DFT results

Task: estimate the DFT-r2SCAN result for Y2Co5As2 (P4/mmm) (remark: another spin order may be lower).
Answer: total magnetic moment 4.99 μB per formula unit

Task: estimate the DFT-r2SCAN result for Ba₂AgUO₆ (#12).
Answer: magnetic moment per formula unit 0.00 μB

Q: What does r2SCAN+rVV10 give for Cd2MnI5Cl (Cm) (remark: another spin order may be lower)?
A: The net magnetic moment is 5.00 μB/formula unit.

Task: estimate the r2SCAN+rVV10 result for SrAgAs (#129).
Answer: total spin moment 0.00 μB per formula unit

Task: estimate the DFT-HSE06 result for BaYCrNiO5 (P4mm) (remark: another spin order may be lower).
Answer: total spin moment 3.0 μB/formula unit

Q: What does r2SCAN+U+rVV10 give for CaFe₂Cl₆ (#12) (remark: the magnetic order is undecided)?
A: The total magnetic moment is 0.00 μB per formula unit.

Task: estimate the HSEsol result for Be₁₅GaSn₁₆P₃₂ (#81).
Answer: magnetic moment 0.00 μB/formula unit

Task: estimate the rev-vdW-DF2 result for CrFeBr₄ (#8) (remark: another spin order may be lower).
Answer: net magnetic moment 7.86 μB/formula unit